formula & case & functional & remark & result \\
\hline
amorphous InGaZnO4 & Ni on In's site, mean over sites & HSE06 & this method missed its lab check; a learned potential made the glass & E$_{vert}$(+1→0) referenced to the valence band maximum 2.01 eV; unrelaxed charge transition level, energy below E$_{CBM}$, +1 → 0 in the +1 geometry 0.72 eV; E$_{vert}$(-1→0) referenced to the valence band maximum 0.32 eV; unrelaxed charge transition level, energy below E$_{CBM}$, -1 → 0 in the -1 geometry 2.41 eV \\
amorphous Zr2Al2O7 & interstitial Co, mean over sites & HSE06 & this method missed its lab check; a learned potential made the glass & E$_{vert}$(+3→+2) referenced to the valence band maximum 2.86 eV; unrelaxed charge transition level, energy below E$_{CBM}$, +3 → +2 in the +3 geometry 2.41 eV; E$_{vert}$(+2→+1) referenced to the valence band maximum 4.56 eV; unrelaxed charge transition level, energy below E$_{CBM}$, +2 → +1 in the +2 geometry 0.71 eV \\